Co<sub>2</sub>MnV<sub>3</sub>(PO<sub>4</sub>)<sub>6</sub> [#1]
functional: r2SCAN+U
N<sub>V</sub> (300 K): 5.4e+20 cm^-3
energy separation to the next valence band of the same spin: 0.10 eV
depth of the opposite-spin valence-band top below the VBM: 1.66 eV

C24H22CuN4O4 [P-1]
functional: r2SCAN+rVV10
N<sub>V</sub> (300 K): 1.2e+20 cm^-3
energy separation to the next valence band of the same spin: 0.33 eV
depth of the opposite-spin valence-band top below the VBM: 0.07 eV

YbSnI4 [P2/m]
functional: r2SCAN+rVV10
N<sub>V</sub> (300 K): 5.1e+21 cm^-3
energy spacing of the two uppermost valence bands: 0.00 eV

C15H13MnNO5 [P-1]
functional: r2SCAN+rVV10
N<sub>V</sub> (300 K): 7.1e+20 cm^-3
energy separation to the next valence band of the same spin: 0.32 eV
depth of the opposite-spin valence-band top below the VBM: 0.01 eV

NiMn<sub>4</sub>O<sub>8</sub> [#12]
functional: r2SCAN+U
N<sub>V</sub> (300 K): 9.2e+19 cm^-3
energy separation to the next valence band of the same spin: 0.03 eV
depth of the opposite-spin valence-band top below the VBM: 0.67 eV

Tl2VF6 [Immm]
functional: r2SCAN+U
N<sub>V</sub> (300 K): 1.1e+21 cm^-3
energy separation to the next valence band of the same spin: 1.46 eV
depth of the opposite-spin valence-band top below the VBM: 1.45 eV